Calculated properties

Cu₂HgSiS₄ in Pmn2₁ was studied in GW (G₀W₀@r²SCAN), where its Z_VBM equals 0.70 and its spectral weight of the quasiparticle peak at the CBM equals 0.77.

LaBO3 in Pnma was studied in GW (G₀W₀@r²SCAN), where its Z_VBM equals 0.78.

CoAs2 in P21/c was studied in GW (G₀W₀@HSE06), where its Z_VBM equals 0.77 and its spectral weight of the quasiparticle peak at the CBM equals 0.73.

Ag₂CdGeTe₂Se₂ in Fmm2 was studied in GW (G₀W₀@HSE06), where its Z_VBM equals 0.75 and its spectral weight of the quasiparticle peak at the CBM equals 0.77.

CuAlTe2 in I-42d was studied in GW (G₀W₀@r²SCAN), where its Z_VBM equals 0.74 and its spectral weight of the quasiparticle peak at the CBM equals 0.79.

LaTi₃O₇ in P2₁/m was studied in GW (G₀W₀@r²SCAN), where its Z_VBM equals 0.64 and its spectral weight of the quasiparticle peak at the CBM equals 0.67.

Within GW (G₀W₀@HSE06), Ba₃Cu₂Zn₂As₄ in P3̄m1 is found to have a Z_VBM of 0.77 and a spectral weight of the quasiparticle peak at the CBM of 0.79.

Within GW (G₀W₀@r²SCAN), stephanite (Ag₅SbS₄) is found to have a Z_VBM of 0.75 and a spectral weight of the quasiparticle peak at the CBM of 0.78.